Calculated properties

compound  space group  method  computed electronic band gap [eV]
Ir5Mo  No. 10  OFR2  0.00
BiSbO4  No. 2  r2SCAN meta-GGA  2.61